Calculated properties

formula & symmetry & theory & result \\
\hline
U2I6Br & P1 & r2SCAN+U & unit-cell volume 480.9 Å³; number of formula units Z 1; volume per atom 53.43 Å³ \\
Li2BiNbO6 & C2/m & SevenNet-0 (machine-learned potential) & unit-cell volume (40 atoms) 532.6 Å³ \\